Computed values

- LiBeP in P4/nmm: r²SCAN high-frequency dielectric constant 7.51
- HfZrN2 in P4/mmm: optB88-vdW average DOS within approximately ±0.2 eV of the Fermi level 0.309 states/eV per atom, Fermi velocity averaged over the Fermi surface 10.09 10⁵ m/s
- PdTeI in P42/mmc: r²SCAN+rVV10 V/N 29.3 Å3/atom
- Sr3CaO4 in Pm-3m: r²SCAN calculated density 4.64 g/cm^3, signed distance to the hull of all other phases (positive above) 37 meV/atom, cohesive energy of the solid 5.35 eV atom⁻¹
- Ba1 Cd2 Li7 in No. 191: r²SCAN V/N 24.4 Å3/atom
- Ni3ZnC in Pm-3m: GGA-PBEsol V/N 10.3 Å3/atom
- CsSH in I4/m: the Bethe-Salpeter equation (on r²SCAN's bands) lowest singlet exciton binding energy from the Bethe–Salpeter equation 0.696 eV, energy offset ΔE of the lowest optically bright exciton from the lowest singlet state 139 meV, energy of the first non-dark singlet exciton relative to the lowest singlet 0.000 meV, total oscillator strength f_tot of the first bright exciton 0.53 per nm³, oscillator strength f of the lowest-energy bright exciton, maximized over light polarization 0.8 per nm³
- RbHgI3 in P-1: r²SCAN calculated density 3.70 g/cm^3, signed distance to the hull of all other phases (positive above) 54 meV/atom, cohesive energy of the solid 1.87 eV atom⁻¹
- B1 C2 Sc2 in No. 139: GGA-PBEsol enthalpy of formation -0.63 eV atom⁻¹
- Li2 Mn1 S2 in No. 43: a study of an altermagnet's splitting in HSE06 (with r²SCAN's k-mesh correction) (remark: from a coarse k-mesh) mean altermagnetic spin-splitting energy calculated with the HSE06 hybrid functional 0.040 eV
- Co1 O6 Pb2 Te1 in No. 148: r²SCAN+U calculated density 8.95 g/cm^3, signed distance to the hull of all other phases (positive above) 19 meV/atom; vs measured: Co1 O6 Pb2 Te1 (cubic, Fm-3m): density = 8.994 g/cm³ (single crystal, X-ray density from cell)
- ordered CoGa0.5Al2.5 in No. 187: GGA-PBE V/N 14.2 Å3/atom
- F6 Ti1 Tl2 in No. 225: HSE calculated minimum direct band gap 5.16 eV
- RuIr in P-6m2: LDA average DOS within approximately ±0.2 eV of the Fermi level 0.849 states/eV per atom
- brannerite-type MnV2O6 in No. 12: r²SCAN+rVV10 bulk modulus 105 GPa
- F6 Hg1 Nb1 Rb1 in No. 216: HSE calculated minimum direct band gap 3.53 eV
- alpha-B, -3% biaxial (0001) strain at constant perpendicular cell length: vdW-DF2 calculated bandgap 1.18 eV; vs measured: unstrained B (phase not stated): band gap = 1.55 eV (298 K)
- BeFeF4 in I41/amd: r²SCAN net spin moment 0.00 Bohr magnetons per atom
- ordered TiSe0.5S1.5 in No. 8: HSE calculated bandgap 0.21 eV
- Hg3STe2 in I-4m2: PET-OMAD-S (machine-learned potential) V/N 31.3 Å3/atom
- Al2 Pd1 Sr1 in No. 63: r²SCAN calculated density 4.57 g/cm^3, signed distance to the hull of all other phases (positive above) -39 meV/atom, cohesive energy of the solid 3.93 eV atom⁻¹, density of states at the Fermi energy 0.42 per eV per atom
- rock-salt CaS, -2% [001] uniaxial strain: PBE+D4 (remark: doubtful) effective mass of electrons 0.42 m₀
- B1 Be2 F2 Li1 O3 in No. 4: HSE calculated minimum direct band gap 8.48 eV
- Li1 Rh2 Sn1 in No. 216: r²SCAN enthalpy of formation -0.29 eV atom⁻¹
- CaDyS2 in Fd-3m: r²SCAN width of the transparency window above the lowest plasmon 1.74 eV, spectral width of the hyperbolic region 0.00 eV, chroma 59, L* 51, color coordinate a* 39, CIELAB yellow-blue coordinate b* 44
- H1 O1 Rb1 in No. 36: r²SCAN, static, by perturbation theory static SHG coefficient d for parallel polarizations in the optimal direction 1.07 pm/V, static powder SHG coefficient 0.68 pm/V
- ordered Ga0.5Al0.5N in No. 156, -1.2% equibiaxial strain in (0001): RPBE effective mass of electrons 0.23 m₀
- chalcopyrite AgAlTe2, Sn_Al, doped with 10% tin: vdW-DF (remark: doubtful: the moment doesn't fit the electron count, so bands are partly filled on this k-mesh) total spin moment ms of the cell 0.750 Bohr magnetons, maximum local spin moment 0.117 Bohr magnetons
- B13 Sc2 Y5 in No. 6: GGA-PBE enthalpy of formation -0.55 eV atom⁻¹
- Al2 Ge3 Mg1 in No. 10: GGA-PBEsol calculated density 4.62 g/cm^3, density of states at the Fermi energy 0.40 per eV per atom
- Ag3 Bi2 Cs1 Rb2 in No. 166: GGA-PBE calculated density 5.78 g/cm^3, signed distance to the hull of all other phases (positive above) -22 meV/atom, cohesive energy of the solid 2.15 eV atom⁻¹
- AgTi2TaS6 in R-3, (11-20) surface: r²SCAN+rVV10 specific surface energy 0.61 J/m²